According to r2SCAN+rVV10, D022 zirconium trialuminide (partner: Al(001)) has a work of adhesion to Al(001) by r2SCAN+rVV10 of 3.71 J/m² and a wetting ratio with Al(001) by r2SCAN+rVV10 of 1.51.